DFT results

Sb5 Sn3 [P-3m1] by DFT (r2SCAN) -> cell volume V 500.6 Å³, number of atoms in the cell 16
Ge3 S8 Sn1 [C2/m] by r²SCAN+D3(BJ) -> cell volume V 493.3 Å³, number of formula units Z 2, volume per atom 20.55 Å³
Sr2MnTaO6 [C2/m] by r²SCAN+U -> cell volume V 500.8 Å³, number of atoms in the cell 40
Cs2SrPbF6 [Fm-3m] by DFT (PBEsol) -> cell volume V 867.2 Å³, number of atoms in the cell 40